First-principles data

crystal	symmetry	system	theory	result
LiRhF4	Cmmm	+2.4% uniaxial strain along [010], other dimensions held	HSE06	lowest optical-branch frequency at the BZ center (negative for an imaginary mode) 71.23 1/cm
SbTe$_2$	C2/m	using the AsTe$_2$ cell parameters	LDA	lowest optical-branch frequency at the BZ center (negative for an imaginary mode) 26.58 1/cm
W$_3$Ge$_4$	I4/mmm	-	PBEsol	lowest optical-branch frequency at the BZ center (negative for an imaginary mode) 108.6 1/cm
damiaoite (PtIn$_2$)	-	-	PET-OMAD-S (machine-learned potential)	lowest optical-branch frequency at the BZ center (negative for an imaginary mode) 134.9 1/cm
In2GaAsSb2	P-4m2	at 4 GPa	PBEsol	lowest optical-branch frequency at the BZ center (negative for an imaginary mode) 26.16 1/cm
MgHg$_2$Zn$_3$Te$_6$	P3m1	-2.4% [0001] uniaxial strain	r2SCAN	lowest optical-branch frequency at the BZ center (negative for an imaginary mode) 15.87 1/cm
h-boron nitride	P6$_3$/mmc	strained +3% in shear between [1$\bar{1}$00] and [0001]	rVV10	lowest optical-branch frequency at the BZ center (negative for an imaginary mode) 45.79 1/cm
Nb$_2$In	I4/mmm	-	PET-OMat-S (machine-learned potential)	lowest optical-branch frequency at the BZ center (negative for an imaginary mode) 151.0 1/cm
Ba2SrF6	Immm	-	PBEsol	lowest optical-branch frequency at the BZ center (negative for an imaginary mode) 83.13 1/cm; mean high-frequency relative permittivity 2.383; orientationally averaged refractive index in the long-wavelength limit 1.544
Lu2ZrIn	P4/mmm	-	PBEsol	lowest optical-branch frequency at the BZ center (negative for an imaginary mode) 80.18 1/cm
ZrGa$_7$	Fm$\bar{3}$m	-	HSEsol	lowest optical-branch frequency at the BZ center (negative for an imaginary mode) -39.19 1/cm
ReB2-type ruthenium diboride	-	uniaxial [0001] strain of +2%, laterally clamped	PET-OMAD-S (machine-learned potential)	lowest optical-branch frequency at the BZ center (negative for an imaginary mode) 178.5 1/cm